First-principles data

formula & space group & case & functional & valence band maximum below the vacuum level [eV] \\
\hline
cesium hexafluorobromate (CsBrF6) & R-3 & (14-50) slab, terminated by 2 F (out of CsBrF6) over CsBrF4 (out of CsBrF6) and CsBrF6, from the bulk band edges & DFT-r2SCAN & 8.31 \\
ordered Mg0.25Hg0.75Se & P-43m & (210) slab, terminated by a half layer of Hg over a half layer of Se, Mg (out of MgHg) and 2 Se, from the bulk band edges & r2SCAN+rVV10 & 5.57 \\